Task: estimate the r2SCAN + spin-orbit coupling result for Cu3NbTe3S (R3m) (remark: The undoped crystal's own electrons and holes change the coefficient by 10 μV/K or more up to 10¹⁸ per cm³ at 900 K, and the second set's often at heavier doping and lower temperature too. Those values hang on the gap, and on giving electrons and holes the same relaxation time. r2SCAN usually makes a gap too narrow. HSE06 gives these bands a gap of 1.39 eV).
Answer: intrinsic conductivity normalised by the relaxation time τ at 600 K 0.00052 ×10¹⁸ per Ω m s and intrinsic conductivity normalised by the relaxation time τ at 900 K 0.021 ×10¹⁸ per Ω m s

Q: What does r2SCAN + spin-orbit coupling give for SrAgTeF (P4/nmm)?
A: The intrinsic conductivity normalised by the relaxation time τ at 900 K is 0.00017 ×10¹⁸ per Ω m s.

Q: What does r2SCAN + spin-orbit coupling give for Cu2InGaTe4 (No. 82) (remark: The undoped crystal's own electrons and holes change the coefficient by 10 μV/K or more up to 10¹⁸ per cm³ at 600 K and up to 10¹⁹ at 900 K, and the second set's often at heavier doping and lower temperature too. Those values, of which some even have their sign reversed, hang on the gap, and on giving electrons and holes the same relaxation time. r2SCAN usually makes a gap too narrow. HSE06 gives these bands a gap of 1.00 eV)?
A: The intrinsic conductivity normalised by the relaxation time τ at room temperature is 0.00011 ×10¹⁸ per Ω m s, the intrinsic conductivity normalised by the relaxation time τ at 600 K is 0.027 ×10¹⁸ per Ω m s and the intrinsic conductivity normalised by the relaxation time τ at 900 K is 0.23 ×10¹⁸ per Ω m s.

Q: What does r2SCAN + spin-orbit coupling give for ZnSnSbAs (No. 9) (remark: The undoped crystal's own electrons and holes change the coefficient by 10 μV/K or more up to 10¹⁸ per cm³ at 300 K, up to 10¹⁹ at 600 K and up to 10¹⁹ at 900 K, and the second set's often at heavier doping and lower temperature too. Those values, of which some even have their sign reversed, hang on the gap, and on giving electrons and holes the same relaxation time. r2SCAN usually makes a gap too narrow. HSE06 gives these bands a gap of 0.45 eV)?
A: The undoped conductivity-to-relaxation-time ratio in the third most conductive principal direction at room temperature is 0.058 ×10¹⁸ per Ω m s, the undoped conductivity-to-relaxation-time ratio in the third most conductive principal direction at 600 K is 0.34 ×10¹⁸ per Ω m s and the undoped conductivity-to-relaxation-time ratio in the third most conductive principal direction at 900 K is 0.90 ×10¹⁸ per Ω m s.